When hole carriers in YAM (Y4Al2O9) is calculated with r2SCAN + SOC (remark: The holes are so heavy that they may hop rather than move in bands, which the calculation assumes), the maximum power factor per unit relaxation time (PF/τ) at 300 K is 7.2 ×10¹⁰ W/(m K² s), the maximum power factor per unit relaxation time (PF/τ) at 600 K is 7.6 ×10¹⁰ W/(m K² s) and the maximum power factor per unit relaxation time (PF/τ) at 900 K is 7.1 ×10¹⁰ W/(m K² s). When hole carriers in Ag3SbO4 (space group P4122) is calculated with r2SCAN + SOC (remark: The undoped crystal's own electrons and holes change the coefficient by 10 μV/K or more up to 10¹⁹ per cm³ at 300 K, up to 10²⁰ at 600 K and up to 10²¹ at 900 K, and the second set's often at heavier doping and lower temperature too. Those values, of which some even have their sign reversed, hang on the gap, and on giving electrons and holes the same relaxation time. r2SCAN usually makes a gap too narrow. HSE06 gives these bands a gap of 1.04 eV), the maximum power factor per unit relaxation time (PF/τ) at 300 K is 11 ×10¹⁰ W/(m K² s), the maximum power factor per unit relaxation time (PF/τ) at 600 K is 16 ×10¹⁰ W/(m K² s) and the maximum power factor per unit relaxation time (PF/τ) at 900 K is 13 ×10¹⁰ W/(m K² s). When hole carriers in BaCdPF (space group P4/nmm) is calculated with r2SCAN + SOC, the maximum power factor per unit relaxation time (PF/τ) at 300 K is 18 ×10¹⁰ W/(m K² s), the maximum power factor per unit relaxation time (PF/τ) at 600 K is 36 ×10¹⁰ W/(m K² s) and the maximum power factor per unit relaxation time (PF/τ) at 900 K is 50 ×10¹⁰ W/(m K² s). When hole carriers in ordered CaSe0.2S0.8 (space group C2/m) is calculated with r2SCAN + SOC, the maximum S²σ/τ at 300 K for abs(S) ≥ 100 μV/K is 5.7 ×10¹⁰ W/(m K² s). When hole carriers in YScO3 (space group P63/mmc) is calculated with HSE06 + SOC, the maximum power factor per unit relaxation time (PF/τ) at 300 K is 21 ×10¹⁰ W/(m K² s) and the maximum power factor per unit relaxation time (PF/τ) at 600 K is 52 ×10¹⁰ W/(m K² s). When electrons in the conduction band of Tl2Se3 (space group C2/c) is calculated with r2SCAN + SOC (remark: The undoped crystal's own electrons and holes change the coefficient by 10 μV/K or more up to 10¹⁸ per cm³ at 900 K, and the second set's often at heavier doping and lower temperature too. Those values hang on the gap, and on giving electrons and holes the same relaxation time. r2SCAN usually makes a gap too narrow. HSE06 gives these bands a gap of 0.97 eV), the maximum S²σ/τ at 300 K for abs(S) ≥ 100 μV/K is 8.6 ×10¹⁰ W/(m K² s) and the maximum S²σ/τ at 600 K for abs(S) ≥ 100 μV/K is 37 ×10¹⁰ W/(m K² s). When electrons in the conduction band of SnF3 (space group Fm-3m) is calculated with r2SCAN + SOC, the maximum power factor per unit relaxation time (PF/τ) at 300 K is 12 ×10¹⁰ W/(m K² s), the maximum power factor per unit relaxation time (PF/τ) at 600 K is 33 ×10¹⁰ W/(m K² s) and the maximum power factor per unit relaxation time (PF/τ) at 900 K is 55 ×10¹⁰ W/(m K² s). When hole carriers in KInBr3 (space group P-3) is calculated with HSE06 + SOC, the maximum power factor per unit relaxation time (PF/τ) at 300 K is 4.8 ×10¹⁰ W/(m K² s), the maximum power factor per unit relaxation time (PF/τ) at 600 K is 6.5 ×10¹⁰ W/(m K² s) and the maximum power factor per unit relaxation time (PF/τ) at 900 K is 6.0 ×10¹⁰ W/(m K² s). When hole carriers in B-Ta2O5 (space group C2/c) is calculated with r2SCAN + SOC, the maximum power factor per unit relaxation time (PF/τ) at 300 K is 9.7 ×10¹⁰ W/(m K² s), the maximum power factor per unit relaxation time (PF/τ) at 600 K is 19 ×10¹⁰ W/(m K² s) and the maximum power factor per unit relaxation time (PF/τ) at 900 K is 26 ×10¹⁰ W/(m K² s). We ran r2SCAN + SOC on electrons in the conduction band of ordered In0.25Ga1.75O3 (space group P-1) and found that its maximum power factor per unit relaxation time (PF/τ) at 300 K is 2.1 ×10¹⁰ W/(m K² s), its maximum power factor per unit relaxation time (PF/τ) at 600 K is 5.8 ×10¹⁰ W/(m K² s) and its maximum power factor per unit relaxation time (PF/τ) at 900 K is 10 ×10¹⁰ W/(m K² s). When electrons in the conduction band of Li2O (space group P42/mnm) is calculated with r2SCAN + SOC, the maximum power factor per unit relaxation time (PF/τ) at 300 K is 6.8 ×10¹⁰ W/(m K² s), the maximum power factor per unit relaxation time (PF/τ) at 600 K is 19 ×10¹⁰ W/(m K² s) and the maximum power factor per unit relaxation time (PF/τ) at 900 K is 34 ×10¹⁰ W/(m K² s). We ran r2SCAN + SOC on electrons in the conduction band of AgAuO2 (space group P21/c) (remark: The undoped crystal's own electrons and holes change the coefficient by 10 μV/K or more up to 10¹⁹ per cm³ at 900 K, and the second set's often at heavier doping and lower temperature too. Those values hang on the gap, and on giving electrons and holes the same relaxation time. r2SCAN usually makes a gap too narrow. HSE06 gives these bands a gap of 1.85 eV) and found that its maximum power factor per unit relaxation time (PF/τ) at 300 K is 12 ×10¹⁰ W/(m K² s), its maximum power factor per unit relaxation time (PF/τ) at 600 K is 31 ×10¹⁰ W/(m K² s) and its maximum power factor per unit relaxation time (PF/τ) at 900 K is 48 ×10¹⁰ W/(m K² s). When electrons in the conduction band of tetragonal Zn2TiO4 is calculated with r2SCAN + SOC, the maximum power factor per unit relaxation time (PF/τ) at 300 K is 5.1 ×10¹⁰ W/(m K² s), the maximum power factor per unit relaxation time (PF/τ) at 600 K is 12 ×10¹⁰ W/(m K² s) and the maximum power factor per unit relaxation time (PF/τ) at 900 K is 15 ×10¹⁰ W/(m K² s). When electrons in the conduction band of matlockite-type NdOCl is calculated with r2SCAN + SOC, the maximum power factor per unit relaxation time (PF/τ) at 300 K is 3.5 ×10¹⁰ W/(m K² s), the maximum power factor per unit relaxation time (PF/τ) at 600 K is 22 ×10¹⁰ W/(m K² s) and the maximum power factor per unit relaxation time (PF/τ) at 900 K is 40 ×10¹⁰ W/(m K² s). We ran r2SCAN + SOC on electrons in the conduction band of LaSe2 (space group P21/c) (remark: The undoped crystal's own electrons and holes change the coefficient by 10 μV/K or more up to 10¹⁸ per cm³ at 600 K and up to 10¹⁹ at 900 K, and the second set's often at heavier doping and lower temperature too. Those values, of which some even have their sign reversed, hang on the gap, and on giving electrons and holes the same relaxation time. r2SCAN usually makes a gap too narrow. HSE06 gives these bands a gap of 0.66 eV) and found that its maximum power factor per unit relaxation time (PF/τ) at 300 K is 2.9 ×10¹⁰ W/(m K² s), its maximum power factor per unit relaxation time (PF/τ) at 600 K is 8.0 ×10¹⁰ W/(m K² s) and its maximum power factor per unit relaxation time (PF/τ) at 900 K is 13 ×10¹⁰ W/(m K² s). We ran HSE06 + SOC on holes in Ca5Te4Se (space group Immm) and found that its maximum power factor per unit relaxation time (PF/τ) at 300 K is 4.2 ×10¹⁰ W/(m K² s), its maximum power factor per unit relaxation time (PF/τ) at 600 K is 12 ×10¹⁰ W/(m K² s) and its maximum power factor per unit relaxation time (PF/τ) at 900 K is 20 ×10¹⁰ W/(m K² s).